[PBEsol] orthorhombic AlGa₂LaPt (Imm2): volume = 20 Å³ per atom
[r²SCAN] tetragonal AuCeN (P4/nmm): calculated energy band gap = 0.1 eV
[r2SCAN+U shifted to the HSE06 gap] monoclinic NaO₈V₄ (Cm): n(0) = 2.60, optical dielectric constant = 6.75, refractive index at 589 nm = 2.51, long-wavelength birefringence = 0.298, 589 nm birefringence = 1.052, photon energy at which the direct absorption coefficient reaches 1 μm⁻¹ = 1.52 eV
[r2SCAN+U+rVV10] KMnInCl4 (P21/m): occupation n_5p per In atom = 0.7, occupation n_3p per Cl atom = 5.6, mean energy of the filled chlorine 3p states measured from the valence band edge = -2.45 eV
[r2SCAN+U] tetragonal BiCu₂F₈Rb (I422): E_hull = 33 meV atom⁻¹, ρ_calc = 5.31 g/cm^3, formation energy per atom including spin-orbit coupling = -2.264 eV/atom
[r2SCAN+U shifted to the HSE06 gap] tetragonal Co₂Na₄O₅Rb₂ (P4₂/mnm): photon energy at which the direct absorption coefficient reaches 1 μm⁻¹ = 3.60 eV, calculated absorption onset energy minus bandgap = 0.38 eV, photon energy at which the direct absorption coefficient reaches 10 μm⁻¹ = 4.30 eV, α_dir(589 nm) = 0.00 per μm, ideal solar cell efficiency for a 0.5 μm thick absorber with direct absorption only = 1.0 %
[r2SCAN+U+rVV10] MnFe3In4O12 (P21/m): modulus of rigidity (G) = 74 GPa, elastic modulus = 197 GPa
[r²SCAN] cubic perovskite CsF₃Yb(110) surface (Pm3̄m), outermost layer CsYbF, subsurface 2 F and, on the other side, outermost layer 2 F, subsurface CsYbF: average isotropic surface stress (positive = tensile) = 0.9 N/m
[r²SCAN] rhombohedral ordered InP₀.₁₂₅As₀.₈₇₅ (R3m): unit-cell parameter a = 4.302 Å, c = 84.28 Å, ρ_calc = 5.436 g/cm^3, average distance from each atom to its closest neighbor = 2.627 Å
[r2SCAN+U] Na2Fe(CO3)(PO4) (P21/m): magnetization M = 0.0 μB/atom
[r2SCAN+rVV10] triclinic CaPO₃F·2H₂O (P1̄): bulk modulus K = 46 GPa
[r²SCAN] D024 Pt₃Zr (P6₃/mmc): ρλ along the worst axis = 82.2 ×10⁻¹⁶ Ω m²
[r²SCAN] Gd2CF2 (P-3m1), at 300 K: 50% thermal conductivity accumulation frequency at 100 nm grain size = 89 cm⁻¹, 90% thermal conductivity accumulation frequency at 100 nm grain size = 290 cm⁻¹
[r²SCAN] orthorhombic Au₃Ba₄In (Pmm2): density of states at the Fermi energy = 0.64 per eV per atom
[r2SCAN+rVV10] monoclinic lead metavanadate (C2/m): lead electric field gradient (Vzz) = 7.56 ×10²¹ V/m², Pb quadrupolar asymmetry parameter ηQ = 0.17
[r2SCAN+rVV10 with HSE06 band edges] monoclinic ordered AgInTe₀.₅Se₁.₅ (C2), antisite Te on the Se sublattice (Te_Se), Wyckoff position 4c at (0.25, 0.27, 0.74), growth conditions giving the defect its lowest formation energy: E_form at the VBM (q = 0) = 0.03 eV
[r²SCAN] orthorhombic Ir₆ScTi₅ (Immm): volume-normalised absorption cross-section of a small spherical particle in water over 400–700 nm = 8.6 μm²/μm³, volume-normalised absorption cross-section of a small spherical particle in water over 700–1350 nm = 3.5 μm²/μm³
[LDA] tetragonal ReV₂(102) surface (I4/mmm): work function φ = 4.7 eV
[r2SCAN+U] Ba2Mo2F11 (P32): magnetisation μ0M = 0.24 T
[r²SCAN] tetragonal ordered CdGe₀.₅Si₀.₅P₂(101) surface (I4̄), outermost layer half a layer of P, subsurface Cd, from the bulk band edges: surface ionization energy = 5.0 eV
[r²SCAN] monoclinic AcN₄SrTc (P2₁/m): effective mass of holes in the b direction = 3.2 m0, hole mass 3° off the a-axis = 4.7 m0, m* of holes at 3° from the normal to (001) = 9.3 m0
[r2SCAN+rVV10] Ga4SbAs3 (P-43m), neutral Ga vacancy, Ga-rich: unrelaxed formation energy E_f = 3.47 eV
[r²SCAN] CaCu4Ga6 (P-6m2): Ca 3d projected DOS at the Fermi level (states/eV per Ca atom) = 0.27, Cu 3d projected DOS at the Fermi level (states/eV per Cu atom) = 0.081, Ga 4s projected DOS at the Fermi level (states/eV per Ga atom) = 0.089, Ga 4p projected DOS at the Fermi level (states/eV per Ga atom) = 0.29
[r2SCAN+U] tetragonal Cl₂LaO₂U (P4mm): first-neighbor distance r(U–O) = 2.38 Å, first-neighbor distance r(La–O) = 2.39 Å, first-neighbor distance r(La–Cl) = 3.15 Å, first-neighbor distance r(U–Cl) = 3.15 Å